DFT results

Sr(IO3)2·H2O (C2/c) by r²SCAN (remark: has imaginary modes) -> electronic dielectric constant 3.30, lattice contribution to the permittivity ε_latt 7.51, refractive index 1.82, birefringence Δn 0.113, sub-bandgap reflectance 0.084, high-frequency polarizability α∞ 17.3 Å³ per formula unit
Zn2Ge2AsP3 (C2) by r2SCANh -> electronic dielectric constant 10.24, lowest optical phonon frequency ω_opt(Γ) 94 cm^-1, maximum zone-center phonon frequency with LO-TO splitting 403 cm^-1
IrCrYO6 (P-31c) by HSE -> electronic dielectric constant 7.28, refractive index 2.70, birefringence Δn 0.559, sub-bandgap reflectance 0.211, high-frequency polarizability α∞ 17.5 Å³ per formula unit
NaClO2·3H2O (P-1) by HSE -> electronic dielectric constant 2.16, refractive index 1.47, birefringence Δn 0.100, sub-bandgap reflectance 0.036, high-frequency polarizability α∞ 8.61 Å³ per formula unit